DFT results

PBEsol run on HfNi8 (space group No. 139) finished: volume of the unit cell (Z = 2) = 203.5 Å³, volume per atom = 11.31 Å³
HSEsol+SOC run on LiAgCu (space group No. 156) finished: volume of the unit cell = 43.22 Å³, number of formula units Z = 1
PBE run on rock-salt TaC (space group No. 225) finished: volume of the unit cell (8 atoms) = 89.75 Å³, volume per atom = 11.22 Å³
vdW-DF-cx run on CuNb3O8 (space group No. 14) finished: volume of the unit cell (48 atoms) = 550.6 Å³, volume per atom = 11.47 Å³
r2SCAN+rVV10 run on Ba2Pt (space group No. 166) finished: volume of the unit cell (hexagonal axes, Z = 3) = 399.7 Å³, volume per atom = 44.41 Å³
PBE+D3(BJ) run on Cs6Cu2SO (space group No. 164) finished: volume of the unit cell = 462.5 Å³, number of atoms in the cell = 10
HISS run on TiOs2Sn (space group No. 225) finished: volume of the unit cell = 242.9 Å³, number of formula units Z = 4
LDA run on Zn2GeSe3 (space group No. 156) finished: volume of the unit cell = 145.3 Å³, number of formula units Z = 1
r²SCAN run on RhSn2 (space group No. 140) finished: volume of the unit cell = 236.2 Å³, number of atoms in the cell = 12
SevenNet-0 (machine-learned potential) run on Ta2VCu (space group No. 131) finished: volume of the unit cell = 127.1 Å³, number of formula units Z = 2
HSE06 run on ThZrTiO6 (space group No. 8) finished: volume of the unit cell (18 atoms) = 246.9 Å³
PET-MAD-S 1.6 (machine-learned potential) run on CdZnSeTe (space group No. 156) finished: volume of the unit cell = 229.4 Å³, number of formula units Z = 2
PBEsol run on Cd2SnHgS2Te2 (space group Cm) finished: volume of the unit cell (16 atoms) = 481.4 Å³
r²SCAN run on rhombohedral BiAlO3 finished: volume of the unit cell (hexagonal axes, Z = 6) = 333.8 Å³
r²SCAN run on TiWC (space group No. 14) finished: volume of the unit cell (12 atoms) = 150.0 Å³, volume per atom = 12.50 Å³
r²SCAN run on Li2CO3 (space group No. 12) finished: volume of the unit cell (Z = 4) = 213.1 Å³